V3Mo (space group P4/mmm) by LDA → cell volume (4 atoms) 52.53 Å³, volume per atom 13.13 Å³
PtF3 (space group R-3c) by optPBE-vdW → cell volume (hexagonal axes, 24 atoms) 330.9 Å³